{"formula": "zinc titanium nitride", "sg": "I4̄2d", "xc": "DFT-r2SCAN", "largest thickness-shear coupling k² [%]": 0.3, "largest effective transverse piezoelectric coefficient of a clamped film [C/m2]": 0.32, "(e_31,f²/ε)_max [GPa]": 0.7}
{"formula": "Fe₄NiMgO₈", "sg": "R3m", "xc": "r²SCAN+U and HSE06", "largest thickness-shear coupling k² [%]": 0.7, "largest effective transverse piezoelectric coefficient of a clamped film [C/m2]": 0.32, "(e_31,f²/ε)_max [GPa]": 0.79}
{"formula": "ordered ZnSe₀.₂S₀.₈", "sg": "P3m1", "xc": "DFT-r2SCAN", "largest thickness-shear coupling k² [%]": 0.5, "largest effective transverse piezoelectric coefficient of a clamped film [C/m2]": 0.17, "(e_31,f²/ε)_max [GPa]": 0.35}
{"formula": "FeP3O9", "sg": "Cc", "xc": "r²SCAN+U and HSE06", "largest thickness-shear coupling k² [%]": 0.0, "largest effective transverse piezoelectric coefficient of a clamped film [C/m2]": 0.04, "(e_31,f²/ε)_max [GPa]": 0.03}
{"formula": "ordered ZnTe₀.₂₅Se₀.₅S₀.₂₅", "sg": "I4̄2m", "xc": "DFT-r2SCAN", "largest thickness-shear coupling k² [%]": 0.0, "largest effective transverse piezoelectric coefficient of a clamped film [C/m2]": 0.02, "(e_31,f²/ε)_max [GPa]": 0}
{"formula": "ZrLi₂TeO₆", "sg": "R3", "xc": "DFT-r2SCAN", "largest thickness-shear coupling k² [%]": 0.9, "largest effective transverse piezoelectric coefficient of a clamped film [C/m2]": 0.85, "(e_31,f²/ε)_max [GPa]": 3.5}
{"formula": "CoLaSrO₄", "sg": "I4mm", "xc": "r²SCAN+U", "largest thickness-shear coupling k² [%]": 2.1, "largest effective transverse piezoelectric coefficient of a clamped film [C/m2]": 0.66, "(e_31,f²/ε)_max [GPa]": 3.1}
{"formula": "strontium hexaaluminate", "sg": "P6₃mc", "xc": "DFT-r2SCAN", "largest thickness-shear coupling k² [%]": 1.8, "largest effective transverse piezoelectric coefficient of a clamped film [C/m2]": 0.41, "(e_31,f²/ε)_max [GPa]": 1.8}
{"formula": "BiAg₃S₃", "sg": "R3c", "xc": "DFT-r2SCAN", "largest thickness-shear coupling k² [%]": 11.6, "largest effective transverse piezoelectric coefficient of a clamped film [C/m2]": 0.54}
{"formula": "Zn5Se4S", "sg": "R3m", "xc": "DFT-r2SCAN", "largest thickness-shear coupling k² [%]": 0.0, "largest effective transverse piezoelectric coefficient of a clamped film [C/m2]": 0.02, "(e_31,f²/ε)_max [GPa]": 0}
{"formula": "Bi₂MgBa₂", "sg": "Cmc2₁", "xc": "r²SCAN+rVV10 and r²SCAN", "largest thickness-shear coupling k² [%]": 9.2, "largest effective transverse piezoelectric coefficient of a clamped film [C/m2]": 0.64, "(e_31,f²/ε)_max [GPa]": 2.8}
{"formula": "Mo₂TiBa₃O₉", "sg": "C2", "xc": "r²SCAN+U and PBEsol+U", "largest thickness-shear coupling k² [%]": 2.5, "largest effective transverse piezoelectric coefficient of a clamped film [C/m2]": 0.51, "(e_31,f²/ε)_max [GPa]": 0.88}
{"formula": "CdZnSe2", "sg": "P3m1", "xc": "r²SCAN+rVV10 and r²SCAN", "largest thickness-shear coupling k² [%]": 2.7, "largest effective transverse piezoelectric coefficient of a clamped film [C/m2]": 0.29, "(e_31,f²/ε)_max [GPa]": 1.0}